{"compound": "Pt2Ni", "space_group": "I4/mmm", "method": "DFT (PBEsol)", "unit cell volume [Å³]": 81.38, "number of atoms in the cell": 6}
{"compound": "α-aluminum trihydride", "method": "DFT-LDA", "unit cell volume (hexagonal axes, 24 atoms) [Å³]": 187.4}
{"compound": "InWO3", "space_group": "Pm-3m", "method": "DFT (r2SCAN)", "unit cell volume [Å³]": 62.76, "number of formula units Z": 1}
{"compound": "magnesium telluride", "space_group": "I4/m", "method": "r2SCAN+rVV10", "unit cell volume (Z = 8) [Å³]": 624.3}
{"compound": "ScIn4Al3N8", "space_group": "Pm", "method": "DFT (PBEsol)", "unit cell volume [Å³]": 213.8, "number of formula units Z": 1, "volume per atom [Å³]": 13.36}
{"compound": "Na2PtC2", "space_group": "P-3m1", "method": "r2SCAN+rVV10", "unit cell volume [Å³]": 88.65, "number of atoms in the cell": 5, "volume per atom [Å³]": 17.73}
{"compound": "Ag6InSn", "space_group": "P4/mmm", "method": "r2SCAN+D3(BJ)", "unit cell volume (8 atoms) [Å³]": 145.3}
{"compound": "NaV2O4", "space_group": "Fd-3m", "method": "MACE-MPA-0 (machine-learned potential)", "unit cell volume [Å³]": 678.9, "number of formula units Z": 8}
{"compound": "Ba2Ga", "space_group": "I4/mcm", "method": "DFT (PBEsol)", "unit cell volume [Å³]": 491.1, "number of atoms in the cell": 12, "volume per atom [Å³]": 40.92}
{"compound": "Ga2AlSb3", "space_group": "F222", "method": "PET-OMat-S (machine-learned potential)", "unit cell volume [Å³]": 577.0, "number of atoms in the cell": 24, "volume per atom [Å³]": 24.04}
{"compound": "Ba3SrGe2S8", "space_group": "Pm", "method": "WC", "unit cell volume [Å³]": 369.9, "number of formula units Z": 1}
{"compound": "KSr3Cu4", "space_group": "P-6m2", "method": "DFT (r2SCAN)", "unit cell volume [Å³]": 257.4, "number of atoms in the cell": 8}
{"compound": "magnesium metasilicate", "space_group": "C2/m", "method": "rigid-ion Morse (force field)", "unit cell volume [Å³]": 189.9, "number of atoms in the cell": 20}
{"compound": "LaCuSi", "space_group": "Immm", "method": "DFT (r2SCAN)", "unit cell volume [Å³]": 257.2, "number of formula units Z": 4}
{"compound": "hexagonal tantalum diboride", "method": "DFT (PBE)", "unit cell volume (Z = 1) [Å³]": 27.71, "volume per atom [Å³]": 9.236}
{"compound": "cubic AlLaO3", "space_group": "Pm-3m", "method": "PET-OMat-S (machine-learned potential)", "unit cell volume (Z = 1) [Å³]": 55.31}